Compound  Symmetry  Functional  Result
Sc2PBr  P4/mmm  DFT (PBEsol)  volume of the unit cell 72.12 Å³; number of atoms in the cell 4
purple plague (Al2Au)  -  DFT (PBE)  unit-cell volume 222.6 Å³; number of atoms in the cell 12